compound; symmetry; case; theory; remark; result
Li₂Ga₂S₃Se; C2, no. 5; -; r2SCAN+D3(BJ)-ATM; -; hole mass (harmonic mean over directions) 0.605 m_e
NaCu₂AuCl₈; P2/m, no. 10; -; r2SCAN+rVV10; -; "energy above hull 49 meV/atom; cohesive energy 2.86 eV/atom; density 3.75 g/cm³; formation energy with spin-orbit coupling -0.891 eV/atom"
4H-silicon carbide; -; Ta interstitial migration, q = 0, unpaired electrons: 1; CCSD(T) embedded in RPA+; "The program warned of lost_moment; The region's orbitals weren't clearly set apart from the rest in both structures, so the two regions may not be alike; this method missed its lab check"; migration barrier (within the (0 0 1) plane) 1.80 eV
a-AlMgO (atomic ratio Al:Mg:O = 28.6:14.3:57.1); -; Cl_{O} defect; DFT-HSE06; "this method failed its lab check; a learned potential made the glass; the carrier often lies away from the defect"; "standard deviation over sites of the transition level above valence band (+1/0) 0.31 eV; standard deviation over sites of the transition level above valence band (0/-1) 0.58 eV; standard deviation over sites of the transition level above valence band (+1/-1) 0.38 eV"